Calculations on a NbB₂/O-terminated diamond (111) Schottky contact with r2SCAN with HSE06 band edges (remark: this method failed its lab check) yield an electron injection barrier of 3.68 eV and a hole injection barrier of 1.62 eV.
Calculations on the Pd₂B (110)/ScVO₄ (100) contact with r2SCAN+rVV10 with HSE06 band edges (remark: this method failed a lab check: a barrier's change between two metals on one substrate) yield an electron injection barrier of 0.355 eV and a hole injection barrier of 3.78 eV.
Calculations on a Hf₅Si₃/Si (110) Schottky contact, with interfacial Ga with r2SCAN with HSE06 band edges (remark: this method failed its lab check) yield an electron injection barrier of 0.57 eV and a hole injection barrier of 0.55 eV.
Calculations on 1L GeSe in contact with Al (100) with r2SCAN+rVV10 with HSE06 band edges (remark: this method failed a lab check: a barrier's change between two contacts, against spectra) yield an electron injection barrier of 0.784 eV and a hole injection barrier of 1.086 eV.
With r2SCAN with HSE06 band edges, we obtain for a PdCu₃/CdSe (101̄0) Schottky contact (remark: this method failed its lab check) an electron injection barrier of -0.01 eV and a hole injection barrier of 1.42 eV.
With r2SCAN with HSE06 band edges, we obtain for CuS2 on diamond(110) (remark: this method failed its lab check) an electron injection barrier of 3.38 eV and a hole injection barrier of 1.92 eV.
With r2SCAN with HSE06 band edges, we obtain for a Pt₂Si/Si (001) Schottky contact, with interfacial Sb (remark: this method failed its lab check) an electron injection barrier of 0.41 eV and a hole injection barrier of 0.71 eV.
With r2SCAN+rVV10 with HSE06 band edges, we obtain for the YNi₂ (110)/SiB₃ (010) contact (remark: this method failed a lab check: a barrier's change between two metals on one substrate) an electron injection barrier of 0.698 eV and a hole injection barrier of 1.49 eV.
Calculations on NiSi(001) contact to Si(001) with boron substituted for silicon at the interface (1.12×10¹⁴ per cm²) with hybrid DFT (HSE06) (remark: another sort of site lies lower; an idealized interface; the same calculation in r2SCAN failed its lab check) yield an n-type Schottky barrier ΦBn of 0.91 eV and a Schottky barrier height for holes of 0.24 eV.
Calculations on the CoSi (100)/hexagonal CdS (112̄0) contact with r2SCAN+rVV10 with HSE06 band edges (remark: this method failed a lab check: a barrier's change between two metals on one substrate) yield an electron injection barrier of 0.299 eV and a hole injection barrier of 1.89 eV.
With r2SCAN+rVV10 with HSE06 band edges, we obtain for P6/mmm TiB2(0001) on Cmcm Ta3N5(001) (remark: this method failed a lab check: a barrier's change between two metals on one substrate) an electron injection barrier of 0.00 eV and a hole injection barrier of 2.23 eV.
Calculations on the Ti₂AlN (0001)/SnO (001) contact with r2SCAN+rVV10 with HSE06 band edges (remark: this method failed a lab check: a barrier's change between two metals on one substrate) yield an electron injection barrier of -0.11 eV and a hole injection barrier of 0.35 eV.
Calculations on a-Si₀.₆Hf₀.₄O₁.₇₁N₀.₁₉ on 4H-SiC with r2SCAN with hybrid band edges (remark: a learned potential made the glass; this method failed a lab check: barrier for electrons) yield a ΔEc (Si₀.₆Hf₀.₄O₁.₇₁N₀.₁₉ relative to 4H-SiC) of 1.61 eV.
With r2SCAN with HSE06 band edges, we obtain for a EuSi₂/ZnTe (110) Schottky contact (remark: this method failed a lab check: a barrier's change between two contacts on one III–V crystal; this method failed a lab check: a barrier's change between two nitrides or other such compounds on Si or Ge) an electron injection barrier of 0.666 eV and a hole injection barrier of 1.29 eV.
Calculations on Fd-3m TiW(110) [bcc (110)] on Pm-3m Ca3PN(110) with r2SCAN+rVV10 with HSE06 band edges (remark: this method failed a lab check: a barrier's change between two metals on one substrate) yield an electron injection barrier of 0.32 eV and a hole injection barrier of 1.29 eV.
With r2SCAN+rVV10 with HSE06 band edges, we obtain for the CoSi₂ (110)/SnWO₄ (010) contact (remark: this method failed a lab check: a barrier's change between two metals on one substrate) an electron injection barrier of 0.22 eV and a hole injection barrier of 1.56 eV.
Calculations on Y2Au on Ge(110) with r2SCAN with HSE06 band edges (remark: this method failed its lab check) yield an electron injection barrier of 0.41 eV and a hole injection barrier of 0.25 eV.
Calculations on the SrSn₂As₂ (0001)/Cu₂WS₄ (001) contact with r2SCAN+rVV10 with HSE06 band edges (remark: this method failed a lab check: a barrier's change between two metals on one substrate) yield an electron injection barrier of 0.25 eV and a hole injection barrier of 2.06 eV.
With r2SCAN with hybrid band edges, we obtain for amorphous B0.6Si0.4O1.7 on monolayer MoS2 (remark: a learned potential made the glass; this method failed its lab check) a ΔEc (B₀.₆Si₀.₄O₁.₇ relative to MoS₂) of 3.873 eV and a ΔEv (barrier for holes) of 4.527 eV.
With r2SCAN+rVV10 with HSE06 band edges, we obtain for the ScSb (100)/BaWO₄ (001) contact (remark: this method failed a lab check: a barrier's change between two metals on one substrate) an electron injection barrier of 1.33 eV and a hole injection barrier of 4.89 eV.
With r2SCAN+rVV10 with HSE06 band edges, we obtain for Fm-3m Au(110) on P-4m2 AlGaAs2(100) [zincblende (110)] (remark: this method failed a lab check: a barrier's change between two metals on one substrate) an electron injection barrier of 1.12 eV and a hole injection barrier of 0.630 eV.
Calculations on the ScRh₃ (100)/CuScO₂ (112̄0) contact with r2SCAN+rVV10 with HSE06 band edges (remark: this method failed a lab check: a barrier's change between two metals on one substrate) yield an electron injection barrier of 1.66 eV and a hole injection barrier of 1.99 eV.
With r2SCAN+rVV10 with HSE06 band edges, we obtain for I4/mmm TiGa3(001) on F-43m InP(100) (remark: this method failed a lab check: a barrier's change between two metals on one substrate) an electron injection barrier of 0.67 eV and a hole injection barrier of 0.71 eV.
Calculations on Cmcm ZrSi2(021) on P63/mmc Li3P(0001) with r2SCAN+rVV10 with HSE06 band edges (remark: this method failed a lab check: a barrier's change between two metals on one substrate) yield an electron injection barrier of 0.332 eV and a hole injection barrier of 0.953 eV.
Calculations on the SnO₂ (101)–Sn (100) interface with r2SCAN+rVV10 with HSE06 band edges yield an electron injection barrier of -0.24 eV.
With r2SCAN+rVV10 with HSE06 band edges, we obtain for the PdSi (011)/BaGeO₃ (001) contact (remark: this method failed a lab check: a barrier's change between two metals on one substrate) an electron injection barrier of 0.67 eV and a hole injection barrier of 4.84 eV.
With r2SCAN with HSE06 band edges, we obtain for RhTe2 on GaN(10-10) (remark: this method failed its lab check) an electron injection barrier of 1.40 eV and a hole injection barrier of 1.75 eV.
With r2SCAN with HSE06 band edges, we obtain for NbGa3 on BeTe(001) (remark: this method failed its lab check) an electron injection barrier of 1.14 eV and a hole injection barrier of 1.27 eV.
With hybrid DFT (HSE06), we obtain for In on the shared Ge/Si sublattice at the interface of C49-TiSi₂(010) with Si₀.₅Ge₀.₅(001) (1.62×10¹⁴ per cm²) (remark: a nearly equal site gives another shift; an idealized interface; the same calculation in r2SCAN failed its lab check) an n-type Schottky barrier ΦBn of 0.80 eV and a Schottky barrier height for holes of 0.13 eV.
With r2SCAN+rVV10 with HSE06 band edges, we obtain for the LaZn₅ (0001)/RhF₃ (011̄2) contact (remark: this method failed a lab check: a barrier's change between two metals on one substrate) an electron injection barrier of 1.32 eV and a hole injection barrier of 1.88 eV.
Calculations on I4/m Nb5Te4(110) on Fm-3m LaN(100) with r2SCAN+rVV10 with HSE06 band edges (remark: this method failed a lab check: a barrier's change between two metals on one substrate) yield an electron injection barrier of -0.57 eV and a hole injection barrier of 1.21 eV.
Calculations on 1L α-In₂Se₃ (octahedral In down) in contact with Ta (110) with r2SCAN+rVV10 with HSE06 band edges (remark: the sheet didn't stay whole; this method failed a lab check: a barrier's change between two contacts, against spectra) yield an electron injection barrier of 0.562 eV and a hole injection barrier of 0.976 eV.